compound, symmetry, functional, mean free path of electrons at 300 K [nm]
COZr₂, C2/c, "phonons alone in r2SCAN, at 300 K", 6.0
Sc4GeS2, I4/mmm, "phonons alone in PBEsol, at 300 K", 6.3